Computed values

Fe2Cu2InAl (space group P-6m2) | DFT-PBE (remark: another spin order may be lower) | total magnetic moment: 4.56 μB per formula unit
FeCoPtMn (space group Pmmm) | WC (remark: not the ground state) | total magnetic moment: 4.07 μB per formula unit
La4Sn3 (space group I-43d) | r²SCAN+rVV10 | total magnetic moment: 0.00 μB per formula unit
Zr8ZnPb7O24 (space group P1) | B3LYP | total magnetic moment: 0.00 μB per formula unit
VZn3O5 (space group P21) | r²SCAN+U (remark: the magnetic order is undecided) | total magnetic moment: 1.00 μB per formula unit
Ag2VF8 (space group C2/m) | r²SCAN+rVV10 | total magnetic moment: 1.00 μB per formula unit
NbLi3O4 (space group P21/m) | DFT-r2SCAN | total magnetic moment: 0.00 μB per formula unit
AlCo2Si (space group Fm-3m) | DFT-r2SCAN | total magnetic moment: 1.23 μB per formula unit
CuNi7Sb2 (space group C2/m) | DFT-r2SCAN | total magnetic moment: 0.00 μB per formula unit
SnPr3C (space group Pm-3m) | DFT-r2SCAN (remark: 4f moments left out) | total magnetic moment: 0.00 μB per formula unit
La2GeBr2 (space group R-3m) | vdW-DF-cx | total magnetic moment: 0.00 μB per formula unit
Ca2LiSiN3 (space group C2/m) | DFT-HSE06 | total magnetic moment: 0.00 μB per formula unit
PtMn2O6 (space group P-31m) | r²SCAN+U+rVV10 | total magnetic moment: 0.00 μB per formula unit
GaFe5 (space group Cmmm) | DFT-r2SCAN | total magnetic moment: 13.12 μB per formula unit
KEu(SeO3)2 (space group C2/c) | DFT-r2SCAN | total magnetic moment: 6.0 μB per formula unit
ZnNi2Rb2O4 (space group C2/c) | DFT-r2SCAN | total magnetic moment: 0.00 μB per formula unit
V3Ca4O7 (space group R-3) | DFT-HSE06 | total magnetic moment: 0.00 μB per formula unit
Al2GaNi4 (space group I4/mmm) | DFT-r2SCAN | total magnetic moment: 0.00 μB per formula unit
tetragonal Fe2B | DFT (LDA) | total magnetic moment: 4.00 μB per formula unit
ZrPtAu (space group I4mm) | DFT-r2SCAN | total magnetic moment: 0.00 μB per formula unit
Tl3AgTe2 (space group P21/m) | r²SCAN+rVV10 | total magnetic moment: 0.00 μB per formula unit
MoP2 (space group Pa-3) | DFT-PBEsol (remark: another spin order may be lower) | total magnetic moment: 1.90 μB per formula unit
Gd3NaAs2S2 (space group R-3m) | r²SCAN+rVV10 (remark: the magnetic order is undecided) | total magnetic moment: 7.00 μB per formula unit
Mn2MoWPt2Ni2 (space group Fmmm) | vdW-DF2 (remark: doubtful; another spin order may be lower) | total magnetic moment: 2.00 μB per formula unit
Fe7Cu (space group Fm-3m) | DFT-r2SCAN (remark: another spin order may be lower) | total magnetic moment: 19.40 μB per formula unit
AuMn5 (space group Cmmm) | DFT-PBEsol | total magnetic moment: 0.00 μB per formula unit
MoReTe4 (space group P-6m2) | DFT-PBE (remark: another spin order may be lower) | total magnetic moment: 0.55 μB per formula unit
W3Fe2Si3 (space group P63/mcm) | DFT-r2SCAN (remark: the magnetic order is undecided) | total magnetic moment: 4.30 μB per formula unit
Al2Au2Ce (space group P4/nmm) | DFT-r2SCAN | total magnetic moment: 0.00 μB per formula unit
La9Mg5Al2 (space group P4/mmm) | DFT-r2SCAN | total magnetic moment: 0.00 μB per formula unit
NbTlOF4 (space group P21/c) | r²SCAN+rVV10 | total magnetic moment: 0.00 μB per formula unit
RuLu (space group Pm-3m) | DFT-r2SCAN | total magnetic moment: 0.00 μB per formula unit